| Crystal | Space group | Case | Functional | Remark | Result |
|---|---|---|---|---|---|
| Y3Zr3CuTe2 | P-62m | - | r2SCAN meta-GGA | - | mean local plus induced spin moment per Zr atom 0.15 Bohr magnetons; mean local plus induced spin moment per Cu atom 0.12 Bohr magnetons |
| WY3O7 | C2221 | - | r²SCAN+U | - | elastic tensor component C44 97.6 GPa; elastic tensor component C55 94.1 GPa; elastic tensor component C66 26.2 GPa |
| CdZn5Se6 | P3m1 | - | r2SCAN meta-GGA | - | mass density 5.330 g/cm³; mean nearest-neighbour distance 2.468 Å; length of lattice vector a 4.046 Å; lattice parameter c 20.07 Å; average Se-site bond length (4 nearest neighbors) 2.490 Å |
| ScYRb2Se4 | P2/m | -1.2% uniaxial strain along [001] | HSE06 hybrid DFT | - | calculated smallest valence-to-conduction band gap at the same k-point 2.579 eV |
| Cs2NaTlI4 | P2/m | - | r²SCAN+rVV10 shifted to the HSE06 gap | - | n_∞ 1.89; high-frequency dielectric constant 3.57; optical constant n at 589 nm 1.95; birefringence in the long-wavelength limit 0.023; double refraction for 589 nm light 0.029; Abbe number V_d 19 |
| ordered Mg0.5Cd0.5Te | R3m | - | r²SCAN and r²SCAN+rVV10 | - | ordinary refractive index 2.473; n (E ∥ c) 2.451 |
| MnAg2SiS3Se | Cm | - | r2SCAN meta-GGA | - | average volume per atom 22.2 Å3/atom |
| Na4Ge2Te5 | P-1 | - | r²SCAN+rVV10 | - | elastic tensor component C44 12.7 GPa; elastic tensor component C55 11.9 GPa; elastic tensor component C66 12.6 GPa; elastic tensor component C14 -0.1 GPa; elastic tensor component C15 -0.2 GPa; elastic tensor component C16 1.1 GPa |
| Fe4ErGe2 | P42/mnm | - | r2SCAN meta-GGA | - | M_tot (excl. 4f) 9.83 μB per formula unit; magnetization μ₀M without 4f moments 1.09 T; percent spin polarization at the Fermi level excluding 4f moments -33 |
| IrHf2N2 | I4/mmm | - | r2SCAN meta-GGA | - | energy above the convex hull 47 meV per atom; cohesive energy per atom 7.45 eV per atom; mass density 15.55 g/cm³; formation energy with SOC -1.559 eV per atom |
| GdCr3(BO3)4 | R32 | at 300 K | r²SCAN+U | - | frequency at 50% cumulative lattice thermal conductivity for 100 nm grains 119 cm^-1; frequency at 90% cumulative lattice thermal conductivity for 100 nm grains 287 cm^-1 |
| CdSiSb2 | I-42d | - | r²SCAN+rVV10 shifted to the HSE06 gap | - | calculated E_onset − E_g 0.22 eV; direct absorption onset at α = 10 μm⁻¹ 1.83 eV; α at 589 nm (direct transitions only) 36 per μm; theoretical maximum power conversion efficiency of a 0.5 μm thick solar cell from direct absorption 25.4 % |
| AgRh2Zr2 | P4/mbm | - | r2SCAN meta-GGA | - | EFG tensor eigenvalue V_zz for Zr 5.05 ×10²¹ V/m²; quadrupole asymmetry parameter for zirconium 0.60; Zr NQCC (absolute value) 21.5 MHz; Zr NQR frequency ν_NQR (highest line) 6.07 MHz; EFG tensor eigenvalue V_zz for Rh 6.03 ×10²¹ V/m²; quadrupole asymmetry parameter for rhodium 0.79 |
| LuI3 | P63/m | - | SevenNet-0+D3(BJ) (machine-learned potential) | - | average volume per atom 42.5 Å3/atom |
| MnMo3V4 | P4/mmm | - | r2SCAN meta-GGA | - | N(E_F) 0.59 per eV per atom |
| SbInF6 | R-3 | - | WC | - | average volume per atom 15.8 Å3/atom |
| PdK2I4 | I4/mmm | - | HSE06 hybrid DFT | - | calculated VBM–CBM gap 1.67 eV |
| orthorhombic NdRhO3(001)/cubic germanium(110) interface | - | - | r²SCAN+rVV10 | - | ideal work of separation 2.06 J/m²; shortest distance across the interface 1.83 Å; potential step due to the interface dipole -0.575 eV |
| SrCaMo2O8 | I-4m2 | holes | r²SCAN + SOC | The holes are so heavy that they may hop rather than move in bands, which the calculation assumes | Seebeck coefficient at room temperature and a carrier concentration of 1e+18 cm⁻³ 812 μV K⁻¹; Seebeck coefficient at room temperature and a carrier concentration of 1e+19 cm⁻³ 614 μV K⁻¹; Seebeck coefficient at room temperature and a carrier concentration of 1e+20 cm⁻³ 416 μV K⁻¹; Seebeck coefficient at room temperature and a carrier concentration of 1e+21 cm⁻³ 223 μV K⁻¹ |
| Sn2Ga4In3 | P-1 | - | r2SCAN meta-GGA | - | interband part of Im ε(ω) at a photon energy of 3 eV 10; interband part of Im ε(ω) at a photon energy of 5 eV 2.2 |
| Sn4PtNi (101) | P4/mmm | slab: large | r2SCAN meta-GGA | - | r²SCAN adsorption energy of H 0.02 eV; r²SCAN adsorption energy of O 0.92 eV; hydrogen adsorption energy minus oxygen adsorption energy with the r2SCAN meta-GGA functional -0.90 eV |
| ZnUSr2O6 | Fm-3m | - | r2SCAN meta-GGA | - | E_f -2.97 eV per atom |
| cubic aluminum arsenide (110)/monoclinic lanthanum tantalate (100) interface | - | - | r²SCAN+rVV10 | - | ideal work of separation 1.30 J/m²; shortest distance across the interface 1.84 Å; potential step due to the interface dipole 2.29 eV |
| Bi2CaS3O | Cm | - | HSE06 hybrid DFT | - | average volume per atom 25.1 Å3/atom |